{"formula": "Pt₃Rb₂Te₄", "sg": "Fmmm", "xc": "r2SCAN+rVV10", "formation energy [eV atom⁻¹]": -0.67}
{"formula": "Rb2ScSbTe4", "sg": "P2/m", "xc": "vdW-DF-cx", "formation energy [eV atom⁻¹]": -0.97}